| crystal | system | theory | binding energy E_b of one inserted Li atom [eV] | insertion voltage V_ins (one Li atom added) [V] | partial atomic volume of a single added Li atom [Å3] | difference in total cell magnetic moment (with minus without one interstitial Li atom) [Bohr magnetons] |
|---|---|---|---|---|---|---|
| B31 NiSi | Li(i) | r²SCAN | -1.55 | -1.55 | 9.8 | 0.00 |